With DFT-PBEsol, we obtain for monoclinic NbTiGe2 in P2/m, no. 10 a unit cell volume (Z = 1) of 64.10 Å³.
Calculations on orthorhombic Ti2SnO4 in Pmma, no. 51 with r2SCAN+U+rVV10 yield a unit cell volume of 912.1 Å³ and a number of formula units Z of 10.
With DFT-r2SCAN, we obtain for cubic Ca3Ni4Si4 in I-43m, no. 217 a unit cell volume of 365.6 Å³ and a number of atoms in the cell of 22.
Calculations on trigonal PbSi3C2Ge2 in P3m1, no. 156 with DFT (LDA) yield a unit cell volume (Z = 1) of 128.6 Å³ and a volume per atom of 16.08 Å³.
With SevenNet-l3i5+D3(BJ) (machine-learned potential), we obtain for CdSnO3 in Pnma a unit cell volume of 249.1 Å³ and a number of atoms in the cell of 20.
With DFT-PBEsol, we obtain for Y2SbP in P4/mmm a unit cell volume of 101.7 Å³, a number of atoms in the cell of 4 and a volume per atom of 25.43 Å³.
Calculations on rhombohedral GaAlP2 in R3m, no. 160 with GFN1-xTB (tight binding) yield a unit cell volume (hexagonal axes) of 262.9 Å³, a number of formula units Z of 3 and a volume per atom of 21.91 Å³.
Calculations on orthorhombic MnCoNi4 in Pmmm, no. 47 with MACE-MPA-0 (machine-learned potential) yield a unit cell volume (6 atoms) of 67.59 Å³ and a volume per atom of 11.26 Å³.
Calculations on Ni6AsTe2 in I4mm with DFT-r2SCAN yield a unit cell volume (18 atoms) of 261.5 Å³ and a volume per atom of 14.53 Å³.
Calculations on orthorhombic YNiMn in Pmma, no. 51 with DFT-r2SCAN yield a unit cell volume of 104.4 Å³ and a number of atoms in the cell of 6.
Calculations on orthorhombic HfZr2N4 in Pnma, no. 62 with DFT-HSE06 yield a unit cell volume (28 atoms) of 341.0 Å³.
Calculations on rock salt scandium(III) nitride with DFT-r2SCAN yield a unit cell volume of 91.72 Å³, a number of formula units Z of 4 and a volume per atom of 11.46 Å³.